Calculated properties

* YW2Si2C in P4/mmm: SevenNet-l3i5 (machine-learned potential) C44 44.27 GPa, Poisson's ratio ν_H in the Hill approximation 0.340, v_L (polycrystal) 5.247 km s⁻¹, transverse elastic wave velocity in the polycrystal 2.586 km s⁻¹, Debye temperature derived from elastic moduli 345.2 K
* K2VI4Br2 in C2/m: r²SCAN+U+rVV10 V/N 34.8 Å³/atom
* InGa3P3As in R3m, -1.5% biaxial strain in the (0001) plane, other dimensions held: HSE06 nearest-neighbor distance averaged over all atoms 2.393 Å, shortest Ga–neighbor distance in the first coordination shell 2.359 Å, d_max from Ga to its first coordination shell 2.427 Å
* silver zinc gallium telluride (AgZnGaTe3) in Cm, aluminum replacing zinc, in the growth that favours it most: r²SCAN+rVV10 with HSE06 band edges energy of formation for net charge +1 with the electron chemical potential at the VBM -0.01 eV, energy of formation for net charge 0 with the electron chemical potential at the VBM 0.95 eV
* antifluorite Li2O, at 300 K: r2SCAN κ_ph 22 W m⁻¹ K⁻¹, lattice thermal conductivity κ_pure of isotopically pure material 23 W m⁻¹ K⁻¹, phonon thermal conductivity for a grain size of 100 nm 18 W m⁻¹ K⁻¹, lattice thermal diffusivity α_L 6.3 mm²/s, volumetric heat capacity at constant volume 3.58 MJ/(m³ K), anharmonic linewidth/frequency (heat-capacity-weighted, %) 2.1
* Cu4AuZn4 in I4/mmm: r2SCAN theoretical electronic band gap E_g with SOC included 0.00 eV
* lanthanum molybdenum sulfide (LaMoS3) in R-3: HSE06 theoretical E_g^dir 2.04 eV, theoretical electronic band gap E_g with SOC included 1.96 eV
* RbKS5 in Cm, on the lattice of RbKSe5: HSE06 theoretical direct gap E_g,dir 2.263 eV